V-W compound VW [Cmmm], (131)-oriented surface by DFT (PBEsol) => workfunction 4.88 eV
Sc-Ni-Ir-Al compound ScNiIrAl [F-43m] by r2SCAN meta-GGA => net magnetization 0.050 T, Fermi-level spin polarization -26 %
beryllium zinc tin arsenide BeZnSn2As4 [I-4] by r2SCAN meta-GGA => rms displacement of As along c at 298 K 0.090 Å, As RMS displacement ⊥ c at 298 K 0.090 Å
Sc-Co-In compound Sc5Co2In4 [Pbam], (100)-oriented surface, 7.5 Å film by r2SCAN meta-GGA => avg. NN distance r_NN 2.652 Å, z_max − z_min of the slab's atomic positions 6.541 Å, minimum distance between any two atoms 2.433 Å
Ca-Cu-Au compound CaCu2Au10 [Fmmm] by r2SCAN meta-GGA => D(E_F) with spin-orbit interaction 0.28 per eV per atom
lithium tin oxide Li8SnO6 [R-3] by r2SCAN meta-GGA => bulk/shear modulus ratio 1.50, longitudinal sound velocity v_L 7.52 km s⁻¹, transverse elastic wave velocity v_t 4.47 km s⁻¹, average sound velocity 4.94 km s⁻¹, θ_Debye 716 K, glass limit of κ_lat 2.2 W/(m·K)
Ta-Ru compound Ta2Ru [P-3m1] by r2SCAN meta-GGA => G-modulus 112 GPa, elastic modulus (E) 293 GPa, Poisson's ratio ν 0.31, ρ_calc 15.7 g cm⁻³, modulus of hydrostatic compression 250 GPa, universal anisotropy index A^U 0.36
chalcopyrite MgGeAs2(110)/tetragonal AlInP2(112) [zincblende (110)] heterostructure, fit 2 by r2SCAN+rVV10 with HSE06 band edges (remark: not checked against measurements) => valence band offset of MgGeAs2 with respect to AlInP2 0.36 eV, conduction band offset of MgGeAs2 with respect to AlInP2 -0.32 eV
hafnium platinum arsenide Hf3Pt3As4 [I-43d] by r2SCAN meta-GGA => atomic volume 18.3 Å³ per atom
Al5N3As2 [R3m] by HSE06 hybrid DFT => calculated VBM–CBM gap 0.00 eV
CaZn2Ga2 [I4/mmm] by r2SCAN meta-GGA => reflectance at a wavelength of 450 nm 52 %, reflectance at a wavelength of 550 nm 61 %, reflectance at a wavelength of 633 nm 62 %, reflectance at a wavelength of 650 nm 62 %
ScLa2Zn3 [P4/mmm] by N12 => atomic volume 23.1 Å³ per atom
sodium silver tin bromide NaAgSnBr6 [P312] by r2SCAN+rVV10 => mean atoms-in-molecules (AIM) basin volume for Na 10.0 Å3, mean atoms-in-molecules (AIM) basin volume for Ag 19.6 Å3, mean atoms-in-molecules (AIM) basin volume for Sn 14.7 Å3, mean atoms-in-molecules (AIM) basin volume for Br 37.0 Å3
scandium zirconium arsenide ScZr4As5 [Immm] by r2SCAN meta-GGA => reflectance at a wavelength of 450 nm 39 %, reflectance at a wavelength of 550 nm 37 %, reflectance at a wavelength of 633 nm 35 %, reflectance at a wavelength of 650 nm 35 %
glassy Si0.78Al0.22O0.67N0.82 by r2SCAN+rVV10 (remark: a learned potential made the glass) => harmonic lattice specific heat C_V at 100 K 0.194 J g⁻¹ K⁻¹, harmonic lattice specific heat C_V at 150 K 0.351 J g⁻¹ K⁻¹, harmonic lattice specific heat C_V at 200 K 0.492 J g⁻¹ K⁻¹, harmonic lattice specific heat C_V at 250 K 0.614 J g⁻¹ K⁻¹, harmonic lattice specific heat C_V at 300 K 0.716 J g⁻¹ K⁻¹, harmonic lattice specific heat C_V at 400 K 0.869 J g⁻¹ K⁻¹
Al7BN8 [Cm], Be on B's site by DD-RSH-CAM (remark: further charges may be stable) => zero-phonon line for electron capture in charge state 0 4.43 eV, E_rel (e⁻ capture at q = 0) 1.19 eV, mean phonon energy ħω for electron capture at q = 0 72 meV, lower bound on the HR factor for electron capture at charge 0 16.6, classical energy barrier to non-radiative electron capture by the defect in charge state 0 2.21 eV, emission peak energy for radiative electron capture in charge state 0 3.24 eV
Zr4AuC2Sb [P-6m2] by r2SCAN meta-GGA => small-sphere absorption in water over the 400–700 nm range 17 μm²/μm³, small-sphere absorption in water over the 700–1350 nm range 6.1 μm²/μm³
titanium vanadium boride TiVB2 [Amm2] by r2SCAN meta-GGA => mean net atomic charge of Ti from Bader analysis 1.41 e, mean net atomic charge of V from Bader analysis 0.96 e, mean net atomic charge of B from Bader analysis -1.18 e
titanium sulfide TiS2 [P63/mmc] by r2SCAN+rVV10 => per-atom electron population of the occupied Ti(3d) states 2.6, per-atom electron population of the occupied S(3p) states 4.5, occupied S 3p band centre relative to the VBM -2.99 eV
Fe5RhNi2 [I4/mmm] by DFT (PBEsol) => density of states N(E) averaged over approximately E_F ± 0.2 eV 1.174 states/eV per atom, maximum spin magnetic moment on a single atom 2.609 μB
Rb2NaLiTe2 [P-4m2] by PET-OMat-S (machine-learned potential) => atomic volume 35.9 Å³ per atom
Li4HF3 [Pm-3m] by PBEsol+D3(BJ) => calculated E_g (direct) 6.864 eV
thallium niobium selenide TlNbSe2 [P-6m2] by r2SCAN meta-GGA => net magnetic moment μ 0.00 μB per atom
silver oxide Ag3O [P-31m] by r2SCAN meta-GGA => slope of ω(P) for the highest-energy phonon 5.9 cm-1/GPa, −d ln ω_max/d ln V 1.85, minimum mode Grüneisen parameter γ_min (ω ≥ 50 cm-1) 0.7, B 111 GPa
nickel gallium germanide NiGaGe [F-43m] by r2SCAN meta-GGA => formation energy per atom -0.27 eV per atom
CsBa2CoO4 [Cmcm] by r2SCAN+U => T_MFA 106 K, Curie–Weiss θ -105 K, magnon bandwidth 14 meV, fastest spin-wave speed 7.2 km s⁻¹
tantalum cobalt silicide TaCo6Si6 [P6/mmm], (10-11)-oriented surface, 7.3 Å film by r2SCAN+rVV10 => density of states N(E) averaged over approximately E_F ± 0.2 eV 0.624 states/eV per atom
SnTe2S6 [C2/m], CB electrons by r2SCAN with spin–orbit coupling (remark: The undoped crystal's own electrons and holes change the coefficient by 10 μV/K or more up to 10¹⁹ per cm³ at 900 K, and the second set's often at heavier doping and lower temperature too. Those values hang on the gap, and on giving electrons and holes the same relaxation time. r2SCAN usually makes a gap too narrow. HSE06 gives these bands a gap of 1.13 eV) => S (300 K, doping 1e+18 cm⁻³) -398 μV/K, S (300 K, doping 1e+19 cm⁻³) -213 μV/K, S (300 K, doping 1e+20 cm⁻³) -90 μV/K, S (300 K, doping 1e+21 cm⁻³) -39 μV/K
La-Ir-Pt compound La3IrPt [C2/m] by r2SCAN meta-GGA => D(E_F) with spin-orbit interaction 0.69 per eV per atom, cohesion energy calculated with SO coupling 5.48 eV per atom
zirconium silver hydride Zr5Ag2H8 [I4/mmm], (001)-oriented surface by DFT (PBEsol) => workfunction 4.46 eV
cesium thallium manganese chloride CsTl2Mn3Cl9 [R-3m] by r2SCAN+U+rVV10 => in-plane electron effective mass m*_ab 0.68 m_e, m_e* along c 1.0 m_e
In3Ga2As3Sb2 [Imm2] by TM => formation energy per atom -0.11 eV per atom